DFT results

Within r²SCAN, the (100) surface of EuF2 [Fm-3m] (ending in half a plane of Eu over 2 F) is found to have a tensile surface stress averaged over directions of 0.2 N/m.
A (110)-oriented surface of kusachiite (bismuth cuprate) (terminated by a half-occupied layer of Bi over 2 O) was studied in r²SCAN, where its tensile surface stress averaged over directions equals 0.0 N/m.
Within r2SCAN+rVV10, a (100)-oriented surface of BaSb3 [C2/m] (terminated by Sb over 2 Sb) is found to have a tensile surface stress averaged over directions of 0.9 N/m.
A (101)-oriented surface of germanium(II) fluoride [P212121] (terminated by Ge over F) was studied in r2SCAN+rVV10, where its tensile surface stress averaged over directions equals 0.1 N/m.
Within r²SCAN, a (130)-oriented surface of V3GaN [Cmcm] (terminated by Ga over 3 V) is found to have a tensile surface stress averaged over directions of 1.8 N/m.
A (001)-oriented surface of Ti3As [P42/n] (terminated by Ti (out of TiAs) over As (out of TiAs) and Ti) was studied in r²SCAN, where its tensile surface stress averaged over directions equals 0.6 N/m.
A (100)-oriented surface of Zr2Ni2Sn [P4/mbm] (terminated by Zr over Ni) was studied in r²SCAN, where its tensile surface stress averaged over directions equals 0.8 N/m.
The (0001) surface of Ti3TaAl2 [P-3m1] (ending in half a plane of Ti over Al) was studied in r²SCAN, where its tensile surface stress averaged over directions equals 0.9 N/m.